Calculated properties

r2SCAN with HSE06 band edges run on ZnMg₂O₃ in #36, Mg vacancy defect (Vac_Mg) finished: zero phonon line (electron capture at charge -1) = 1.58 eV, relaxation energy (electron capture at charge -1) = 0.80 eV, mean phonon energy (electron capture at charge -1) = 58 meV, lower bound on the Huang Rhys factor (electron capture at charge -1) = 13.7, classical barrier to nonradiative capture (electron capture at charge -1) = 0.19 eV, emission peak if radiative (electron capture at charge -1) = 0.77 eV
HSE run on ordered PbZr₀.₅Ti₀.₅O₃ in #160, interstitial Cu (Cuᵢ) finished: zero phonon line (electron capture at charge +2) = 1.97 eV, relaxation energy (electron capture at charge +2) = 1.22 eV, emission peak if radiative (electron capture at charge +2) = 0.75 eV, emission width at 300 K (electron capture at charge +2) = 0.70 eV
r2SCAN with HSE06 band edges run on MgLi₂Si in #215, Fe on the Mg site (Fe_Mg), site 3c at 0 0.5 0.5 finished: zero phonon line (electron capture at charge +1) = 0.31 eV, relaxation energy (electron capture at charge +1) = 0.12 eV, emission peak if radiative (electron capture at charge +1) = 0.19 eV, emission width at 300 K (electron capture at charge +1) = 0.19 eV
r2SCAN with HSE06 band edges run on Mg4CdS5 in I-4m2, interstitial S finished: zero phonon line (electron capture at charge +1) = 3.02 eV, relaxation energy (electron capture at charge +1) = 0.46 eV, mean phonon energy (electron capture at charge +1) = 39 meV, lower bound on the Huang Rhys factor (electron capture at charge +1) = 11.7, classical barrier to nonradiative capture (electron capture at charge +1) = 3.57 eV, emission peak if radiative (electron capture at charge +1) = 2.56 eV
r2SCAN with HSE06 band edges run on Cu3VSe4 in P-43m, V on Cu's site (remark: further charges may be stable) finished: zero phonon line (electron capture at charge +1) = 1.03 eV, relaxation energy (electron capture at charge +1) = 0.08 eV, emission peak if radiative (electron capture at charge +1) = 0.95 eV, emission width at 300 K (electron capture at charge +1) = 0.15 eV
r2SCAN+rVV10 with HSE06 band edges run on Zn₂HgTe₃ in #9, F on the Te site (F_Te), site 4a at 0.14 0.09 0.39 finished: zero phonon line (hole capture at charge 0) = 1.13 eV, mean phonon energy (hole capture at charge 0) = 8 meV, classical barrier to nonradiative capture (hole capture at charge 0) = 0.02 eV
HSE run on 2H-tungsten diselenide in #194, Cu on the W site (Cu_W) finished: zero phonon line (electron capture at charge 0) = 0.83 eV, relaxation energy (electron capture at charge 0) = 0.07 eV, emission peak if radiative (electron capture at charge 0) = 0.77 eV, emission width at 300 K (electron capture at charge 0) = 0.14 eV
r2SCAN+rVV10 with HSE06 band edges run on BaB₂Se₄ in #66, interstitial H (Hᵢ) finished: zero phonon line (electron capture at charge 0) = 1.37 eV, relaxation energy (electron capture at charge 0) = 0.70 eV
r2SCAN+rVV10 with HSE06 band edges run on MgGeSb₂ in #122, Ge vacancy defect (Vac_Ge) (remark: further charges may be stable) finished: zero phonon line (electron capture at charge -1) = 0.65 eV, relaxation energy (electron capture at charge -1) = 0.36 eV, mean phonon energy (electron capture at charge -1) = 14 meV, classical barrier to nonradiative capture (electron capture at charge -1) = 0.06 eV
r2SCAN with HSE06 band edges run on CoMgBO₄ in #62, O vacancy defect (Vac_O), site 4c at 0.05 0.25 0.74 finished: zero phonon line (hole capture at charge 0) = 2.54 eV, relaxation energy (hole capture at charge 0) = 0.68 eV, mean phonon energy (hole capture at charge 0) = 66 meV, lower bound on the Huang Rhys factor (hole capture at charge 0) = 10.3, emission peak if radiative (hole capture at charge 0) = 1.86 eV
DD-RSH-CAM run on rock-salt magnesia, interstitial Pt (Ptᵢ) (remark: further charges may be stable) finished: zero phonon line (electron capture at charge +1) = 4.47 eV, relaxation energy (electron capture at charge +1) = 1.64 eV, mean phonon energy (electron capture at charge +1) = 66 meV, lower bound on the Huang Rhys factor (electron capture at charge +1) = 24.7, classical barrier to nonradiative capture (electron capture at charge +1) = 1.23 eV, emission peak if radiative (electron capture at charge +1) = 2.84 eV
r2SCAN with HSE06 band edges run on AlF₃ (aluminium fluoride) in #63, Si on the Al site (Si_Al), site 8d at 0.25 0.25 0 finished: zero phonon line (hole capture at charge -1) = 8.15 eV, relaxation energy (hole capture at charge -1) = 2.74 eV, mean phonon energy (hole capture at charge -1) = 61 meV, lower bound on the Huang Rhys factor (hole capture at charge -1) = 45.0, classical barrier to nonradiative capture (hole capture at charge -1) = 2.67 eV, emission peak if radiative (hole capture at charge -1) = 5.41 eV
r2SCAN+rVV10 with HSE06 band edges run on Rb3Pr3P4S16 in P-1, Pr vacancy, site 2i at 0.25 0.47 1.0 (remark: further charges may be stable) finished: zero phonon line (electron capture at charge -2) = 1.36 eV, relaxation energy (electron capture at charge -2) = 0.65 eV, mean phonon energy (electron capture at charge -2) = 37 meV, lower bound on the Huang Rhys factor (electron capture at charge -2) = 17.8, classical barrier to nonradiative capture (electron capture at charge -2) = 0.19 eV, emission peak if radiative (electron capture at charge -2) = 0.71 eV
r2SCAN+rVV10 with HSE06 band edges run on Al₂GaSb₃ in #9, Si on the Ga site (Si_Ga) finished: zero phonon line (hole capture at charge -1) = 1.21 eV
r2SCAN with HSE06 band edges run on CaSiN₂ (calcium silicon nitride) in #61, N antisite on the Si site (N_Si), site 8c at 0.23 0.52 0.81 (remark: further charges may be stable) finished: zero phonon line (hole capture at charge -2) = 2.59 eV, relaxation energy (hole capture at charge -2) = 1.01 eV, mean phonon energy (hole capture at charge -2) = 78 meV, classical barrier to nonradiative capture (hole capture at charge -2) = 0.62 eV, emission peak if radiative (hole capture at charge -2) = 1.58 eV, emission width at 300 K (hole capture at charge -2) = 0.70 eV
r2SCAN with HSE06 band edges run on MoSr₃O₆ in #14, Pm on the Sr site (Pm_Sr), site 2a at 0 0 0 (remark: further charges may be stable) finished: zero phonon line (hole capture at charge 0) = 3.05 eV, relaxation energy (hole capture at charge 0) = 0.85 eV, mean phonon energy (hole capture at charge 0) = 74 meV, classical barrier to nonradiative capture (hole capture at charge 0) = 1.41 eV, emission peak if radiative (hole capture at charge 0) = 2.19 eV, emission width at 300 K (hole capture at charge 0) = 0.63 eV
r2SCAN+rVV10 with HSE06 band edges run on CuYBaTe₂Se in #63, N on the Te site (N_Te) (remark: further charges may be stable) finished: zero phonon line (electron capture at charge 0) = 1.07 eV, relaxation energy (electron capture at charge 0) = 0.31 eV, mean phonon energy (electron capture at charge 0) = 33 meV, lower bound on the Huang Rhys factor (electron capture at charge 0) = 9.3, classical barrier to nonradiative capture (electron capture at charge 0) = 0.47 eV, emission peak if radiative (electron capture at charge 0) = 0.76 eV
r2SCAN with HSE06 band edges run on HfOS (hafnium oxysulfide) in #198, S antisite on the O site (S_O) (remark: further charges may be stable) finished: zero phonon line (electron capture at charge +1) = 3.17 eV, relaxation energy (electron capture at charge +1) = 0.41 eV, mean phonon energy (electron capture at charge +1) = 34 meV, emission peak if radiative (electron capture at charge +1) = 2.76 eV
r2SCAN+rVV10 with HSE06 band edges run on Ge₄Se₉ in #29, F on the Se site (F_Se), site 4a at 0.15 0.34 0.48 finished: zero phonon line (electron capture at charge 0) = 1.23 eV, relaxation energy (electron capture at charge 0) = 0.58 eV, mean phonon energy (electron capture at charge 0) = 24 meV, lower bound on the Huang Rhys factor (electron capture at charge 0) = 23.6, classical barrier to nonradiative capture (electron capture at charge 0) = 0.19 eV, emission peak if radiative (electron capture at charge 0) = 0.66 eV
r2SCAN with HSE06 band edges run on BeCdSe₂ in #33, Be vacancy defect (Vac_Be) (remark: further charges may be stable) finished: zero phonon line (electron capture at charge -1) = 1.57 eV, relaxation energy (electron capture at charge -1) = 0.42 eV, mean phonon energy (electron capture at charge -1) = 31 meV, lower bound on the Huang Rhys factor (electron capture at charge -1) = 13.4, classical barrier to nonradiative capture (electron capture at charge -1) = 0.80 eV, emission peak if radiative (electron capture at charge -1) = 1.15 eV
HSE run on WO₃ (tungsten(VI) oxide) in #14, interstitial Co (Coᵢ) finished: zero phonon line (electron capture at charge +3) = 2.27 eV, relaxation energy (electron capture at charge +3) = 0.97 eV, mean phonon energy (electron capture at charge +3) = 68 meV, lower bound on the Huang Rhys factor (electron capture at charge +3) = 14.1, classical barrier to nonradiative capture (electron capture at charge +3) = 0.44 eV, emission peak if radiative (electron capture at charge +3) = 1.30 eV
r2SCAN+rVV10 with HSE06 band edges run on chalcopyrite copper gallium telluride, Si on the Ga site (Si_Ga) (remark: further charges may be stable) finished: zero phonon line (hole capture at charge -1) = 1.00 eV, relaxation energy (hole capture at charge -1) = 0.54 eV, emission peak if radiative (hole capture at charge -1) = 0.46 eV, emission width at 300 K (hole capture at charge -1) = 0.40 eV
r2SCAN+rVV10 with HSE06 band edges run on ordered CdGe₀.₅Si₀.₅As₂ in #82, Ge vacancy defect (Vac_Ge) (remark: further charges may be stable) finished: zero phonon line (hole capture at charge -3) = 0.80 eV, relaxation energy (hole capture at charge -3) = 0.11 eV, mean phonon energy (hole capture at charge -3) = 16 meV, lower bound on the Huang Rhys factor (hole capture at charge -3) = 6.5, classical barrier to nonradiative capture (hole capture at charge -3) = 1.13 eV, emission peak if radiative (hole capture at charge -3) = 0.69 eV
r2SCAN with HSE06 band edges run on Sr4AlNbO8 in P21/c, Nb vacancy (remark: further charges may be stable) finished: zero phonon line (electron capture at charge -4) = 2.35 eV, relaxation energy (electron capture at charge -4) = 1.00 eV, mean phonon energy (electron capture at charge -4) = 47 meV, lower bound on the Huang Rhys factor (electron capture at charge -4) = 21.4, classical barrier to nonradiative capture (electron capture at charge -4) = 0.46 eV, emission peak if radiative (electron capture at charge -4) = 1.35 eV
r2SCAN with HSE06 band edges run on MgSnN₂ (magnesium tin nitride) in #122, native N interstitial (Nᵢ) finished: zero phonon line (electron capture at charge +2) = 1.59 eV, relaxation energy (electron capture at charge +2) = 0.78 eV, mean phonon energy (electron capture at charge +2) = 136 meV
r2SCAN with HSE06 band edges run on rutile magnesium fluoride in #136, Cl on the F site (Cl_F) finished: zero phonon line (electron capture at charge +1) = 7.79 eV, relaxation energy (electron capture at charge +1) = 1.51 eV, mean phonon energy (electron capture at charge +1) = 58 meV, lower bound on the Huang Rhys factor (electron capture at charge +1) = 26.1, classical barrier to nonradiative capture (electron capture at charge +1) = 6.55 eV, emission peak if radiative (electron capture at charge +1) = 6.29 eV
r2SCAN with HSE06 band edges run on palmierite (potassium lead sulfate), Ba on the K site (Ba_K) (remark: further charges may be stable) finished: zero phonon line (hole capture at charge 0) = 4.99 eV, relaxation energy (hole capture at charge 0) = 1.40 eV, mean phonon energy (hole capture at charge 0) = 52 meV, lower bound on the Huang Rhys factor (hole capture at charge 0) = 27.0, classical barrier to nonradiative capture (hole capture at charge 0) = 2.31 eV, emission peak if radiative (hole capture at charge 0) = 3.59 eV
r2SCAN with HSE06 band edges run on Li₃NaSiO₄ in #88, Li antisite on the Si site (Li_Si) finished: zero phonon line (electron capture at charge 0) = 4.18 eV, relaxation energy (electron capture at charge 0) = 1.62 eV, mean phonon energy (electron capture at charge 0) = 64 meV, lower bound on the Huang Rhys factor (electron capture at charge 0) = 25.3, classical barrier to nonradiative capture (electron capture at charge 0) = 1.02 eV, emission peak if radiative (electron capture at charge 0) = 2.57 eV
HSE run on ordered Cd₀.₇₅Zn₀.₂₅Te in #215, Te antisite on the Cd site (Te_Cd) finished: zero phonon line (electron capture at charge +1) = 1.25 eV, relaxation energy (electron capture at charge +1) = 0.48 eV, mean phonon energy (electron capture at charge +1) = 14 meV, classical barrier to nonradiative capture (electron capture at charge +1) = 0.30 eV, emission peak if radiative (electron capture at charge +1) = 0.76 eV, emission width at 300 K (electron capture at charge +1) = 0.38 eV
r2SCAN+rVV10 with HSE06 band edges run on HfSe3 in P21/m, interstitial H finished: zero phonon line (hole capture at charge 0) = 0.56 eV, relaxation energy (hole capture at charge 0) = 0.38 eV
r2SCAN+rVV10 with HSE06 band edges run on ThNBr in P4/nmm, N vacancy (remark: further charges may be stable) finished: zero phonon line (hole capture at charge +1) = 2.18 eV, mean phonon energy (hole capture at charge +1) = 44 meV
r2SCAN with HSE06 band edges run on tetragonal barium molybdate, Nb on the Mo site (Nb_Mo) finished: zero phonon line (electron capture at charge 0) = 3.77 eV, relaxation energy (electron capture at charge 0) = 1.01 eV, mean phonon energy (electron capture at charge 0) = 57 meV, lower bound on the Huang Rhys factor (electron capture at charge 0) = 17.7, classical barrier to nonradiative capture (electron capture at charge 0) = 1.87 eV, emission peak if radiative (electron capture at charge 0) = 2.75 eV